Al2Te2Se (space group Cc), temperature: 600, carriers: electrons, doping: 19 by phonons at Γ and the response to a field (r2SCAN+rVV10) -> static permittivity, as AMSET was given it 9.1, polar phonon's effective energy 28 meV